{"formula": "Rh7Cd", "sg": "No. 225", "xc": "r²SCAN+SOC", "unit cell volume (32 atoms) [Å³]": 457.4}
{"formula": "PdAuCu2In4Sn8", "sg": "No. 12", "xc": "PET-OMat-S (machine-learned potential)", "unit cell volume [Å³]": 812.3, "number of formula units Z": 2}